DFT results

* monoclinic HfO₂ (101̄) covered by hexagonal La (0001): r²SCAN+rVV10 (remark: this method failed a lab check: work of separation) work of separation 1.74 J/m²
* Cs3Pb2F7 [I4/mmm]: HSE theoretical band gap 4.22 eV
* Zn₂Ni₁₂CuAg [#65], (001) biaxial strain, ε = -1.5%: GGA-PBEsol density of states within about 0.4 eV of the Fermi level 1.326 states/eV per atom, spin polarisation near the Fermi level -41.62 %, largest spin moment on one atom 0.468 μB, energy relative to the unstrained cell 5.093 meV/atom, mean in-plane stress, positive in tension -5.015 GPa
* Ca₄GeSb [#15]: r²SCAN theoretical band gap 0.00 eV
* ZnBeS₂ [#122], CB electrons: HSE06+SOC highest power factor over relaxation time (with a coefficient of at least 100 microvolt per K, 300 K) 2.8 ×10¹⁰ W/(m K² s), highest power factor over relaxation time (with a coefficient of at least 100 microvolt per K, 600 K) 21 ×10¹⁰ W/(m K² s)
* 6H-ZnS [P63mc], F on S's site, site 2b at 1/3 2/3 0.29, in the growth that favours it most: r²SCAN with HSE06 band edges formation energy with Fermi level at valence band top (charge +1) -0.70 eV, formation energy with Fermi level at valence band top (charge -1) 4.36 eV
* MnFeSi (112̄0) surface [#189], terminated by 2 Fe over 3 Si: r²SCAN work function 4.07 eV
* ordered Cs₀.₅Rb₀.₅Ag₃Te₂ [#12], +0.8% uniaxial deformation along [001]: r²SCAN volume 38.0 Å³ per atom
* NiCr₂O₄ [#227]: GGA-PBE lattice constant a 8.333 Å; vs experimental value: a = 8.32 Å (H1_1 (spinel type), diffraction)
* NaZnCoH₆ [#149]: TASK electron effective mass 0.91 electron masses
* BiSb₃Te₆ [#160], vacancy on the antimony sublattice, on the 3a site, fractional coordinates 0, 0, 0.6: r²SCAN+rVV10 with HSE06 band edges transition level above valence band (0/-1) 0.00 eV, transition level below conduction band (0/-1) 0.54 eV, transition level above valence band (-1/-2) 0.00 eV, transition level below conduction band (-1/-2) 0.53 eV, transition level above valence band (-2/-3) 0.01 eV, transition level below conduction band (-2/-3) 0.53 eV
* CaAg2F8 [I422]: r²SCAN mean phonon frequency (Ag) 200 cm-1, mean phonon frequency (Ca) 212 cm-1, mean phonon frequency (F) 293 cm-1